We ran r2SCAN0 on galenobismutite (PbBi₂S₄) (remark: it relaxed far from the starting structure) and found that its calculated Eg (direct) is 2.47 eV.